Calculated properties

GFN1-xTB (tight binding) gives trigonal O2Ti (#152) a unit cell volume of 153.2 Å³, a number of formula units Z of 3 and a volume per atom of 17.02 Å³.

DFT-HSE06 gives monoclinic O5PbSi2 (#14) a unit cell volume of 461.4 Å³ and a number of atoms in the cell of 32.

r2SCAN+rVV10 predicts that BeF2 (P-62c) has a unit cell volume (18 atoms) of 197.8 Å³.

DFT-PBEsol gives Rb2NaLuF6 (I4/m) a unit cell volume (Z = 2) of 337.5 Å³.

DFT-PBEsol predicts that perovskite MgGeO3 (Pnma) has a unit cell volume of 186.1 Å³, a number of atoms in the cell of 20 and a volume per atom of 9.307 Å³.

DFT-PBEsol predicts that rhombohedral Cs2Cu3P2Rb (#166) has a unit cell volume (hexagonal axes) of 645.3 Å³ and a number of atoms in the cell of 24.

GFN1-xTB (tight binding) gives cubic CGe2 (#227) a unit cell volume of 730.7 Å³ and a number of formula units Z of 16.

DFT-PBEsol predicts that monoclinic Mn10PbSi (#12) (remark: doubtful) has a unit cell volume (Z = 2) of 282.6 Å³.